Crystal	Space group	System	Theory	Remark	Result
monoclinic ordered Hg₀.₅Zn₀.₅Se	Cm	hole carriers	r²SCAN+SOC	The undoped crystal's own electrons and holes change the coefficient by 10 μV/K or more up to 10¹⁸ per cm³ at 600 K and up to 10¹⁹ at 900 K, and the second set's often at heavier doping and lower temperature too. Those values, of which some even have their sign reversed, hang on the gap, and on giving electrons and holes the same relaxation time. r2SCAN usually makes a gap too narrow. HSE06 gives these bands a gap of 0.84 eV	peak relaxation-time-normalized power factor at 300 K 6.7 ×10¹⁰ W/(m K² s); peak relaxation-time-normalized power factor at 600 K 23 ×10¹⁰ W/(m K² s); peak relaxation-time-normalized power factor at 900 K 42 ×10¹⁰ W/(m K² s)
orthorhombic Ga₂Ir	Cmcm	hole carriers	HSE06+SOC	-	peak relaxation-time-normalized power factor at 300 K 0.076 ×10¹⁰ W/(m K² s); peak relaxation-time-normalized power factor at 600 K 0.45 ×10¹⁰ W/(m K² s); peak relaxation-time-normalized power factor at 900 K 1.1 ×10¹⁰ W/(m K² s)
monoclinic AlGa₂AsTe₃	Cm	electrons as charge carriers	HSE06+SOC	-	peak relaxation-time-normalized power factor at 300 K 9.7 ×10¹⁰ W/(m K² s); peak relaxation-time-normalized power factor at 600 K 30 ×10¹⁰ W/(m K² s); peak relaxation-time-normalized power factor at 900 K 55 ×10¹⁰ W/(m K² s)
monoclinic AsPO₅	C2/c	electrons as charge carriers	r²SCAN+SOC	-	peak relaxation-time-normalized power factor at 300 K 3.6 ×10¹⁰ W/(m K² s); peak relaxation-time-normalized power factor at 600 K 9.8 ×10¹⁰ W/(m K² s); peak relaxation-time-normalized power factor at 900 K 18 ×10¹⁰ W/(m K² s)
Ag3TaTe4	P-43m	holes	r²SCAN+SOC	-	peak relaxation-time-normalized power factor at 300 K 7.4 ×10¹⁰ W/(m K² s); peak relaxation-time-normalized power factor at 600 K 23 ×10¹⁰ W/(m K² s); peak relaxation-time-normalized power factor at 900 K 36 ×10¹⁰ W/(m K² s)
rhombohedral InCdAsS	R3m	hole carriers	HSE06+SOC	-	peak relaxation-time-normalized power factor at 300 K 4.4 ×10¹⁰ W/(m K² s); peak relaxation-time-normalized power factor at 600 K 15 ×10¹⁰ W/(m K² s); peak relaxation-time-normalized power factor at 900 K 30 ×10¹⁰ W/(m K² s)
tetragonal SrSiP₂	I-42d	hole carriers	r²SCAN+SOC	-	maximum power factor per unit relaxation time (PF/τ) for Seebeck magnitudes ≥ 100 μV/K at 900 K 14 ×10¹⁰ W/(m K² s)
Ba2PN3	P-1	electrons	HSE06+SOC	-	peak relaxation-time-normalized power factor at 300 K 9.6 ×10¹⁰ W/(m K² s); peak relaxation-time-normalized power factor at 600 K 26 ×10¹⁰ W/(m K² s); peak relaxation-time-normalized power factor at 900 K 47 ×10¹⁰ W/(m K² s)
tetragonal Zn₂HgMg₂Se₅	I-4m2	hole carriers	HSE06+SOC	-	maximum power factor per unit relaxation time (PF/τ) for Seebeck magnitudes ≥ 100 μV/K at 300 K 7.4 ×10¹⁰ W/(m K² s)
rhombohedral ordered Cd₀.₅Zn₀.₅Te	R3m	hole carriers	HSE06+SOC	-	maximum power factor per unit relaxation time (PF/τ) for Seebeck magnitudes ≥ 100 μV/K at 300 K 4.6 ×10¹⁰ W/(m K² s)
orthorhombic Rb₂SiAs₂	Ibam	hole carriers	r²SCAN+SOC	-	peak relaxation-time-normalized power factor at 300 K 6.1 ×10¹⁰ W/(m K² s); peak relaxation-time-normalized power factor at 600 K 16 ×10¹⁰ W/(m K² s); peak relaxation-time-normalized power factor at 900 K 23 ×10¹⁰ W/(m K² s)
monoclinic SbB₃O₆	C2	electrons as charge carriers	r²SCAN+SOC	-	peak relaxation-time-normalized power factor at 300 K 4.0 ×10¹⁰ W/(m K² s); peak relaxation-time-normalized power factor at 600 K 10 ×10¹⁰ W/(m K² s); peak relaxation-time-normalized power factor at 900 K 18 ×10¹⁰ W/(m K² s)
triclinic Ca₂P₂O₇·2H₂O	P-1	electrons as charge carriers	HSE06+SOC	-	peak relaxation-time-normalized power factor at 600 K 8.5 ×10¹⁰ W/(m K² s); peak relaxation-time-normalized power factor at 900 K 15 ×10¹⁰ W/(m K² s)
triclinic ordered Hf₀.₂₅Ti₀.₇₅O₂	P-1	hole carriers	r²SCAN+SOC	-	peak relaxation-time-normalized power factor at 300 K 16 ×10¹⁰ W/(m K² s); peak relaxation-time-normalized power factor at 600 K 32 ×10¹⁰ W/(m K² s); peak relaxation-time-normalized power factor at 900 K 40 ×10¹⁰ W/(m K² s)
Ca4Mg[B4O6(OH)6](CO3)2	C2/m	electrons	r²SCAN+SOC	-	peak relaxation-time-normalized power factor at 300 K 4.9 ×10¹⁰ W/(m K² s); peak relaxation-time-normalized power factor at 600 K 7.1 ×10¹⁰ W/(m K² s); peak relaxation-time-normalized power factor at 900 K 7.1 ×10¹⁰ W/(m K² s)
AlF3	Cmcm	holes	HSE06+SOC	-	peak relaxation-time-normalized power factor at 300 K 14 ×10¹⁰ W/(m K² s); peak relaxation-time-normalized power factor at 600 K 25 ×10¹⁰ W/(m K² s); peak relaxation-time-normalized power factor at 900 K 28 ×10¹⁰ W/(m K² s)
orthorhombic barium yttrium oxide	Pnma	electrons as charge carriers	HSE06+SOC	-	peak relaxation-time-normalized power factor at 300 K 4.0 ×10¹⁰ W/(m K² s); peak relaxation-time-normalized power factor at 600 K 11 ×10¹⁰ W/(m K² s); peak relaxation-time-normalized power factor at 900 K 20 ×10¹⁰ W/(m K² s)
hexagonal BaNaP	P-62m	electrons as charge carriers	HSE06+SOC	-	peak relaxation-time-normalized power factor at 300 K 2.8 ×10¹⁰ W/(m K² s); peak relaxation-time-normalized power factor at 600 K 8.2 ×10¹⁰ W/(m K² s); peak relaxation-time-normalized power factor at 900 K 16 ×10¹⁰ W/(m K² s)
monoclinic Y₂SrF₈	C2/m	electrons as charge carriers	r²SCAN+SOC	-	peak relaxation-time-normalized power factor at 300 K 3.9 ×10¹⁰ W/(m K² s); peak relaxation-time-normalized power factor at 600 K 9.9 ×10¹⁰ W/(m K² s); peak relaxation-time-normalized power factor at 900 K 16 ×10¹⁰ W/(m K² s)
jeremejevite (Al₆B₅O₁₅F₃)	-	electrons as charge carriers	HSE06+SOC	-	peak relaxation-time-normalized power factor at 300 K 3.1 ×10¹⁰ W/(m K² s); peak relaxation-time-normalized power factor at 600 K 7.9 ×10¹⁰ W/(m K² s); peak relaxation-time-normalized power factor at 900 K 12 ×10¹⁰ W/(m K² s)
C16H12Ag2N8	P-1	holes	r²SCAN+SOC	-	peak relaxation-time-normalized power factor at 300 K 5.4 ×10¹⁰ W/(m K² s); peak relaxation-time-normalized power factor at 600 K 8.2 ×10¹⁰ W/(m K² s); peak relaxation-time-normalized power factor at 900 K 8.2 ×10¹⁰ W/(m K² s)
monoclinic ZrMg₂O₄	C2/m	hole carriers	HSE06+SOC	-	peak relaxation-time-normalized power factor at 300 K 13 ×10¹⁰ W/(m K² s); peak relaxation-time-normalized power factor at 600 K 42 ×10¹⁰ W/(m K² s); peak relaxation-time-normalized power factor at 900 K 61 ×10¹⁰ W/(m K² s)
tetragonal Ga₃Ru	P4₂/mnm	electrons as charge carriers	r²SCAN+SOC	The undoped crystal's own electrons and holes change the coefficient by 10 μV/K or more up to 10¹⁸ per cm³ at 600 K and up to 10²⁰ at 900 K, and the second set's often at heavier doping and lower temperature too. Those values, of which some even have their sign reversed, hang on the gap, and on giving electrons and holes the same relaxation time. HSE06 gives these bands a gap of 0.80 eV	maximum power factor per unit relaxation time (PF/τ) for Seebeck magnitudes ≥ 100 μV/K at 300 K 14 ×10¹⁰ W/(m K² s)
huntite-type dysprosium aluminum borate	-	electrons as charge carriers	HSE06	-	peak relaxation-time-normalized power factor at 300 K 13 ×10¹⁰ W/(m K² s); peak relaxation-time-normalized power factor at 600 K 20 ×10¹⁰ W/(m K² s); peak relaxation-time-normalized power factor at 900 K 19 ×10¹⁰ W/(m K² s)
Cu2AuSbS4	I-42m	holes	r²SCAN+SOC	The undoped crystal's own electrons and holes change the coefficient by 10 μV/K or more up to 10²⁰ per cm³ at 300 K, up to 10²⁰ at 600 K and up to 10²¹ at 900 K, and the second set's often at heavier doping and lower temperature too. Those values hang on the overlap, and on giving electrons and holes the same relaxation time. r2SCAN can close a real gap. HSE06 gives these bands a gap of 0.34 eV	maximum power factor per unit relaxation time (PF/τ) for Seebeck magnitudes ≥ 100 μV/K at 300 K 12 ×10¹⁰ W/(m K² s)
monoclinic InVO4	C2/m	electrons	r²SCAN+SOC	-	peak relaxation-time-normalized power factor at 300 K 8.6 ×10¹⁰ W/(m K² s); peak relaxation-time-normalized power factor at 600 K 9.8 ×10¹⁰ W/(m K² s); peak relaxation-time-normalized power factor at 900 K 9.5 ×10¹⁰ W/(m K² s)
triclinic NaSn(C₂O₄)F·H₂O	P-1	hole carriers	HSE06+SOC	-	peak relaxation-time-normalized power factor at 300 K 7.3 ×10¹⁰ W/(m K² s); peak relaxation-time-normalized power factor at 600 K 13 ×10¹⁰ W/(m K² s); peak relaxation-time-normalized power factor at 900 K 15 ×10¹⁰ W/(m K² s)
trigonal PdCs₂C₂	P-3m1	hole carriers	r²SCAN+SOC	-	peak relaxation-time-normalized power factor at 300 K 46 ×10¹⁰ W/(m K² s); peak relaxation-time-normalized power factor at 600 K 86 ×10¹⁰ W/(m K² s); peak relaxation-time-normalized power factor at 900 K 120 ×10¹⁰ W/(m K² s)
wurtzite-derived zinc titanium nitride	-	electrons as charge carriers	r²SCAN+SOC	-	peak relaxation-time-normalized power factor at 300 K 7.2 ×10¹⁰ W/(m K² s); peak relaxation-time-normalized power factor at 600 K 22 ×10¹⁰ W/(m K² s); peak relaxation-time-normalized power factor at 900 K 38 ×10¹⁰ W/(m K² s)
tetragonal ScAgBa₂O₄	P4/mmm	electrons as charge carriers	HSE06+SOC	-	peak relaxation-time-normalized power factor at 300 K 13 ×10¹⁰ W/(m K² s); peak relaxation-time-normalized power factor at 600 K 28 ×10¹⁰ W/(m K² s); peak relaxation-time-normalized power factor at 900 K 40 ×10¹⁰ W/(m K² s)
monoclinic HfMg₂O₄	C2/m	hole carriers	HSE06+SOC	-	maximum power factor per unit relaxation time (PF/τ) for Seebeck magnitudes ≥ 100 μV/K at 300 K 7.4 ×10¹⁰ W/(m K² s)
rhombohedral lithium titanium phosphate	R-3c	hole carriers	HSE06+SOC	-	peak relaxation-time-normalized power factor at 300 K 7.2 ×10¹⁰ W/(m K² s); peak relaxation-time-normalized power factor at 600 K 16 ×10¹⁰ W/(m K² s); peak relaxation-time-normalized power factor at 900 K 20 ×10¹⁰ W/(m K² s)